Computed values

## melt-quenched amorphous Hf-Si-O-N (cation ratio Hf:Si = 85:15, N/(N+O) = 0.42)
r2SCAN+rVV10 results
remark: a learned potential made the glass
constant-volume specific heat (harmonic approximation, 100 K): 0.114 kJ/(kg K)
constant-volume specific heat (harmonic approximation, 150 K): 0.166 kJ/(kg K)
constant-volume specific heat (harmonic approximation, 200 K): 0.208 kJ/(kg K)
constant-volume specific heat (harmonic approximation, 250 K): 0.241 kJ/(kg K)
constant-volume specific heat (harmonic approximation, 300 K): 0.266 kJ/(kg K)
constant-volume specific heat (harmonic approximation, 400 K): 0.300 kJ/(kg K)

## K2Co(OH)6 in R-3
r2SCAN + SOC results
m$_{orb}$(Co) for M ∥ c: 0.015 Bohr magnetons
m$_{L}$(Co) with spins along the a direction: 0.045 Bohr magnetons

## Ti2AuC in R-3m
r2SCAN meta-GGA results
formation energy from the elements: -0.73 eV per atom

## Tl$_{2}$BaWF$_{8}$ in P$\bar{1}$
r2SCAN+U results
total magnetic moment per atom: 0.00 Bohr magnetons per atom

## Y$_{6}$C$_{3}$S$_{2}$ in C2/m
r2SCAN meta-GGA results
remark: metallic, and in good metals electrons carry most of the heat
Pugh's ratio B/G: 1.40
P-wave velocity V$_{P}$: 6.19 km s⁻¹
transverse sound velocity: 3.74 km s⁻¹
Debye sound velocity v$_{D}$: 4.13 km s⁻¹
θ$_{D}$: 451 K
theoretical minimum κ$_{L}$: 1.0 W/(m K)

## Sr$_{2}$Sb in I4/mmm, gallium incorporated on the antimony sublattice (GaSb), 1 in 10
N12 results
remark: doubtful: the moment doesn't fit the electron count, so bands are partly filled on this k-mesh
total spin moment m$_{s}$ of the cell: 0.920 Bohr magnetons
highest spin magnetic moment among all atomic sites: 0.015 Bohr magnetons

## W$_{7}$MoSe$_{16}$ in P$\bar{6}$m2, at 600 K
r2SCAN+rVV10 results
50% thermal conductivity accumulation frequency: 60 cm-1
90% thermal conductivity accumulation frequency: 104 cm-1

## NaGaS$_{2}$ in I$\bar{4}$2d
DFT (PBEsol) results
frequency of the lowest Γ-point optical mode (negative values denote imaginary frequencies): 87.51 cm-1